Computed values

Y₃Mg₃Ir₂Ag(11-20) [P-62m, No. 189], terminated by Mg over 2 Y and, on the other side, terminated by 2 Mg over Ir₂Ag / r²SCAN / averaged surface energy E_surf 1.12 J m-2 / directionally averaged mean tensile surface stress f 1.6 N/m
Th₂AlH₄(101) [I4/mcm, No. 140], terminated by a half-occupied layer of H over H and, on the other side, terminated by a half-occupied layer of H over Th / r²SCAN / averaged surface energy E_surf 1.17 J m-2 / directionally averaged mean tensile surface stress f 0.6 N/m
HfZr4C5 [I4/mmm], (101) surface, ending in C over Hf and, on the other side, ending in Zr over C, Zr, C, Zr, C and Zr / r²SCAN / averaged surface energy E_surf 3.80 J m-2 / directionally averaged mean tensile surface stress f 0.0 N/m
Bi₂CuSnS₅(001) [Cmc2₁, No. 36], terminated by a half-occupied layer of S over CuSn and, on the other side, terminated by a half-occupied layer of S over S and Bi / r²SCAN / averaged surface energy E_surf 0.27 J m-2 / directionally averaged mean tensile surface stress f 0.0 N/m
Mg3Te2Se [Cc], (001) surface, ending in 2 Mg over Te2Se and, on the other side, ending in Mg over Te2Se / r²SCAN+rVV10 / averaged surface energy E_surf 0.75 J m-2 / directionally averaged mean tensile surface stress f 0.2 N/m
Zr5AlSb3 [P63/mcm], (0001) surface, ending in Zr3Sb3 over Zr2Al and, on the other side, ending in Zr2Al over Zr3Sb3 / r²SCAN / averaged surface energy E_surf 1.54 J m-2 / directionally averaged mean tensile surface stress f 1.8 N/m
GaAlSbAs(10-11) [R3m, No. 160], terminated by Ga over Sb and, on the other side, terminated by As over Al / r²SCAN+rVV10 / averaged surface energy E_surf 0.87 J m-2 / directionally averaged mean tensile surface stress f 0.4 N/m
Be2Si2As3P [C2], (110) surface, ending in half a plane of As over Be, As and Si and, on the other side, ending in half a plane of As over Be / r²SCAN / averaged surface energy E_surf 1.20 J m-2 / unoccupied surface-state depth (E_c − E_ss) 0.72 eV / directionally averaged mean tensile surface stress f 2.9 N/m
EuGe2-type CaSi₂(0001), terminated by Si over Si and, on the other side, terminated by Ca over Si / r²SCAN / averaged surface energy E_surf 1.23 J m-2 / directionally averaged mean tensile surface stress f -0.2 N/m
ErCoC₂(111) [Amm2, No. 38], terminated by C over C and Er and, on the other side, terminated by Co over Er / r²SCAN / averaged surface energy E_surf 1.75 J m-2 / directionally averaged mean tensile surface stress f 0.3 N/m
LiB13C2 [Imma], (110) surface, ending in B over C and, on the other side, ending in B over B / r²SCAN / averaged surface energy E_surf 2.92 J m-2 / occupied surface-state level above the bulk VBM 0.39 eV / unoccupied surface-state depth (E_c − E_ss) 1.46 eV / directionally averaged mean tensile surface stress f 1.0 N/m
Au₂PdIn(001) [P4/mmm, No. 123], terminated by 2 Au over PdIn and, on the other side, terminated by PdIn over 2 Au / r²SCAN / averaged surface energy E_surf 1.03 J m-2 / directionally averaged mean tensile surface stress f 2.6 N/m
PdAuIn₂(10-11) [P-3m1, No. 164], terminated by In over Au and, on the other side, terminated by Pd over In / r²SCAN / averaged surface energy E_surf 0.93 J m-2 / directionally averaged mean tensile surface stress f 0.4 N/m
Ba₈IrPt₂Au(001) [Cmmm, No. 65], terminated by Ba₂Au over Pt and, on the other side, terminated by Pt over 2 Ba / r²SCAN / averaged surface energy E_surf 0.52 J m-2 / directionally averaged mean tensile surface stress f 0.3 N/m
Y₄PtGa₃(101) [Imm2, No. 44], terminated by Ga over Y and Pt and, on the other side, terminated by Y over Y, Ga, Y and Ga / r²SCAN / averaged surface energy E_surf 1.43 J m-2 / directionally averaged mean tensile surface stress f 1.2 N/m
Hf₃Mn₂Ga₆(001) [Pmmn, No. 59], terminated by Hf over 2 Ga and 2 Hf and, on the other side, terminated by Ga over Ga and 4 Mn / r²SCAN / averaged surface energy E_surf 1.60 J m-2 / directionally averaged mean tensile surface stress f 1.0 N/m